| Compound | Symmetry | System | Theory | Lowest energy found at a separation of 3.85 Å relative to the nearest-neighbor pair (charge state 0) [eV] | Lowest energy found at a separation of 4.71 Å relative to the nearest-neighbor pair (charge state 0) [eV] |
|---|---|---|---|---|---|
| calcium fluoride (CaF2) | #225 | pair made of an O-for-F substitution and a F monovacancy | r2SCAN | 0.18 | 0.17 |